Calculations on Fe2BaSi2N (I4/mmm) with WC yield a net magnetic moment μ of 0.40 μB per atom. With r2SCAN, we obtain for Sc3Ge7 (Cmmm) an unscreened free-electron (Drude) plasma energy of 4.62 eV, a minimum Drude plasma frequency over polarization directions of 3.18 eV, an energy of the lowest-lying plasmon of 17.23 eV, a localised surface plasmon Q factor (−ε_1/ε_2) for 633 nm light of 0.33, a solar energy absorption of an opaque layer of 32 % and a T_vis of a 10 nm film of 15 %. With r2SCAN with HSE06's shift, we obtain for amorphous Ge38Sb28Te34 (remark: a learned potential made the glass) a n(1550 nm) of 5.316. Calculations on Ta14Zn19Te18S4 (P-4m2) with r2SCAN yield a volume per atom of 25.9 A^3/atom. Calculations on Na2InCrS4 (P2/m) with r2SCAN yield a calculated minimum direct band gap of 1.99 eV. With r2SCAN+U, we obtain for cobaltarthurite (CoFe2(AsO4)2(OH)2·4H2O) an E_hull of 0.0 meV per atom and a mass per unit volume of 3.34 g/cm³. With r2SCAN, we obtain for Y2Ga3Sn3 (Pmmm) a plasma frequency of 5.73 eV, a r.m.s. Fermi speed of 8.78 ×10⁵ m/s, a ρ_0 × λ of 14.3 ×10⁻¹⁶ Ω m², a minimum plasma frequency of 4.83 eV, a ħω_p (max) of 6.14 eV and a product of resistivity and electron mean free path along the most favourable axis of 12.7 ×10⁻¹⁶ Ω m². With r2SCAN, we obtain for wadsleyite (Mg2SiO4) a hole effective mass along [100] of 0.85 m0. Calculations on Sr2VWO6 (Fm-3m) with PBEsol (remark: not the ground state) yield a minimum optical phonon frequency ω_min at the Γ point (imaginary modes negative) of 74.47 cm-1. Calculations on Be2CdS2Se (Imm2) with r2SCAN yield a minimum optical phonon frequency ω_min at the Γ point (imaginary modes negative) of 86.16 cm-1, a ⟨ε_∞⟩ of 5.573 and a long-wavelength refractive index n_∞ averaged over polarisation directions of 2.361. Calculations on Sr4PbTe4Se (Cm) with SevenNet-l3i5 (machine-learned potential) yield a ΔE_f of -1.54 eV/atom. Calculations on La2Rh3PdGe4 (P-4m2) with r2SCAN yield a color coordinate L* of 72, a color coordinate a* of 5, a b* value of 2 and a CIE 1976 a,b chroma of 5. Calculations on HgMgSi2As4 (I-4) with r2SCAN yield a bulk elastic modulus of 67 GPa. With GFN1-xTB (tight binding), we obtain for Al4GaP5 (I-4) a volume per atom of 21.6 A^3/atom. With r2SCAN, we obtain for Pd8Sc2P (Immm) a zz component of the Sc electric-field-gradient tensor in its principal axis system of -1.19 ×10²¹ V/m², an EFG asymmetry (Sc) of 0.19, an absolute value of the nuclear quadrupole coupling constant of scandium of 6.35 MHz, a highest NQR transition frequency for Sc of 1.36 MHz, a zz component of the P electric-field-gradient tensor in its principal axis system of 4.54 ×10²¹ V/m² and an EFG asymmetry (P) of 0.73. With r2SCAN, we obtain for Lu2BaSi3O10 (P21/m) a volume per atom of 13.2 A^3/atom.